DFT results

Mn2VGe (P4/mmm, No. 123) / PBEsol+DMFT / electronic specific heat coefficient 18.112 mJ/(mol K²)
Rh2Pt5 (C2/m), -1% uniaxial strain along [100] / PBEsol+DMFT / electronic specific heat coefficient 39.704 mJ/(mol K²)